DFT results

ScHfGa2 [P4/mmm] by r2SCAN -> magnetic moment 0.41 μB per formula unit
HgPtSc₂Sn₂ [R3m, No. 160] by HSE06 -> net magnetic moment 0.00 μB/formula unit
CoFe₂Sn₃ [Cmmm, No. 65] by PBEsol -> total magnetic moment 2.56 μB/formula unit
Fe₃In [Pmmn, No. 59] by r2SCAN -> magnetic moment 8.0 μB per formula unit
P₃Si [Im3̄m, No. 229] by PBEsol -> total spin moment per formula unit 0.00 μB
CoNi₄Pd [P3m1, No. 156] by HISS (remark: doubtful: the cell isn't fully relaxed; another spin order may be lower) -> magnetic moment 6.18 μB per formula unit
CsPdMoF6 [Imma] by r2SCAN -> total spin moment per formula unit 1.00 μB
LuMnNO [P4/mmm, No. 123] by WC (remark: not the ground state) -> magnetic moment per formula unit 4.58 μB
Ba₂O₇Ra₂ [P4/mmm, No. 123] by HSE06 -> total spin moment 0.00 μB/formula unit
BCu₂Pt₃ [P4₃32, No. 212] by r2SCAN -> magnetic moment per formula unit 0.00 μB
B2 NiMn [Pm-3m] by r2SCAN -> total spin moment 4.81 μB/formula unit
Na4Ni2O5 [Fddd] by PBE+U -> net magnetic moment 0.00 μB/formula unit